AgAuF7 (Pnma); r²SCAN; hole effective mass along [100]: 0.95 m₀; effective hole mass parallel to b: 42 m₀